| crystal | space group | functional | result |
|---|---|---|---|
| Pb$_3$S$_2$Se | I4/mmm | PBEsol | conventional cell volume 319.6 Å³; number of atoms in the cell 12 |
| AsB$_2$NaO$_6$ | P1 | r2SCAN | conventional cell volume 228.6 Å³; number of formula units Z 2 |
| CN$_3$Zr$_4$ | C2/m | PBEsol | conventional cell volume 192.9 Å³; number of formula units Z 2; volume per atom 12.06 Å³ |
| CrMn$_3$Te$_4$ (chromium manganese telluride) | C2/m | PBE | conventional cell volume (Z = 2) 367.6 Å³ |
| Mg-Sc-Rh compound MgSc$_2$Rh | P4/mmm | SCAN | conventional cell volume 79.16 Å³; number of formula units Z 1; volume per atom 19.79 Å³ |
| Mo$_2$S$_7$TeV$_2$ | P3m1 | PBE+D3(BJ) | conventional cell volume 211.0 Å³; number of atoms in the cell 12 |
| La-Au-Bi compound LaAuBi$_2$ | P4/nmm | r2SCAN+rVV10 | conventional cell volume (Z = 2) 221.1 Å³ |
| CaNi$_4$O$_2$S$_6$ | R$\bar{3}$m | PBEsol | conventional cell volume (hexagonal axes) 710.5 Å³; number of atoms in the cell 39 |
| Zr-Ti-Ag compound ZrTiAg | I4mm | EAM (force field) | conventional cell volume 117.4 Å³; number of formula units Z 2; volume per atom 19.57 Å³ |
| Ga$_3$Se$_2$ (gallium selenide) | R$\bar{3}$m | MS1 | conventional cell volume (hexagonal axes, 15 atoms) 319.9 Å³ |
| CsKN$_2$O$_6$ | C2/c | r2SCAN | conventional cell volume 739.6 Å³; number of atoms in the cell 40 |
| ammonia | P6$_3$/mmc | r2SCAN+rVV10 | conventional cell volume 78.48 Å³; number of formula units Z 2 |
| Nd-Rh-In compound NdRhIn$_2$ | Cmcm | PBEsol | conventional cell volume 350.9 Å³; number of atoms in the cell 16; volume per atom 21.93 Å³ |
| hafnium silicon selenide | P4/nmm | CHGNet 0.3.0+D3(BJ) (machine-learned potential) | conventional cell volume 114.0 Å³; number of atoms in the cell 6 |
| ordered Hf$_{0.5}$Zr$_{0.5}$Se$_3$ | P$\bar{1}$ | HSE06+D3 | conventional cell volume 383.6 Å³; number of atoms in the cell 16; volume per atom 23.97 Å³ |
| YCuIn | P-62m | PET-MAD-S 1.6 (machine-learned potential) | conventional cell volume (Z = 3) 189.1 Å³ |
| AlAs$_4$B$_2$Ga | Pmm2 | rVV10 | conventional cell volume 182.6 Å³; number of formula units Z 1 |
| ZrNbNiSi3 | Amm2 | r2SCAN | conventional cell volume (12 atoms) 186.7 Å³ |
| Mo2W2S7Te | P3m1 | HSE06+D3 | conventional cell volume 223.0 Å³; number of atoms in the cell 12 |
| CaNi4PbSi2 | P-6m2 | SevenNet-0 (machine-learned potential) | conventional cell volume 131.0 Å³; number of atoms in the cell 8 |
| In$_4$TaMoS$_4$ (indium tantalum molybdenum sulfide) | P$\bar{6}$m2 | rev-vdW-DF2 | conventional cell volume 218.8 Å³; number of atoms in the cell 10 |
| AlCdGa$_3$O$_8$Zn | Cm | MACE-MPA-0 (machine-learned potential) | conventional cell volume (28 atoms) 309.9 Å³ |
| L12 GaPt$_3$ | - | r2SCAN | conventional cell volume (Z = 1) 59.68 Å³ |
| Ce-Hf compound CeHf | R$\bar{3}$m | PBEsol | conventional cell volume (hexagonal axes) 140.5 Å³; number of atoms in the cell 6 |